First-principles data

We ran r²SCAN on Nb2V3Si4 (space group P21/c) and found that its average Nb Bader charge is 0.99 e, its average V Bader charge is 0.83 e and its average Si Bader charge is -1.12 e.

When MgAl2O4(110)/CaZrO3(001) is calculated with r2SCAN+rVV10, the d_min (film–substrate) is 1.78 Å and the potential step due to the interface dipole is 0.555 eV.

We ran r²SCAN on SrNi2Sb2 (space group I4/mmm) and found that its Ni quadrupolar coupling constant CQ (absolute value) is 2.63 MHz, its frequency of the uppermost Ni NQR line is 1.32 MHz, its principal component of the electric field gradient at the antimony site is 21.5 ×10²¹ V/m², its EFG asymmetry parameter η at the Sb site is 0.00, its Sb quadrupolar coupling constant CQ (absolute value) is 282 MHz and its frequency of the uppermost Sb NQR line is 84.7 MHz.

When BaLaAgTeSe2 (space group Cmcm) is calculated with r2SCAN+rVV10 shifted to the HSE06 gap, the RI at 589 nm (along a) is 2.89, the refractive index for 589 nm light polarised parallel to the b-axis is 2.78 and the refractive index along the c axis at 589 nm is 2.82.

We ran HSE06 on BaLa2Mn2O7 (space group I4/mmm) and found that its computed band gap in one spin channel is 4.59 eV.

When Pm-3m KZnF3(110) on F-43m BAs(110) is calculated with r2SCAN+rVV10, the work of interfacial separation is 1.20 J m⁻², the d_min (film–substrate) is 1.45 Å and the potential step due to the interface dipole is -1.13 eV.

When the random-alloy phase of Sb1.8Bi0.2Te3 (space group R-3m) is calculated with r2SCAN+rVV10, the mean atomic volume is 33 Å^3/atom.

We ran r2SCAN+rVV10 on C16H28N2NiO8 (space group P-1) and found that its hole effective density of states (Nv) at 300 K is 4.6e+20 cm⁻³, its separation of the two highest valence bands in the VBM spin channel is 1.05 eV and its E_VBM − E_VBM(opposite spin) is 0.84 eV.

We ran r2SCAN with HSE06 band edges on the interface between Pt and a-ZrO2 (remark: a learned potential made the glass; doubtful) and found that its p-type SBH is 2.821 eV.

We ran r²SCAN on Cs3Na(CO3)2 (space group P-3m1) and found that its conduction-band effective mass is 0.55 mₑ.

We ran r2SCAN+rVV10 on the (110) surface of Cu(NH3)2Br (space group C2/c) (outermost layer 2 H, subsurface Br, from the bulk band edges) and found that its surface electron affinity is 2.3 eV.

When scheelite LiYF4 is calculated with r2SCAN shifted to the HSE06 gap, the zero-frequency electronic refractive index is 1.48, the high-frequency dielectric constant ε∞ is 2.19, the refractive index at 589 nm is 1.49, the long-wavelength birefringence is 0.013, the birefringence (λ = 589 nm) is 0.013 and the Abbe number Vd is 100. When it is measured, the refractive index is 1.477 (single crystal, at 633 nm).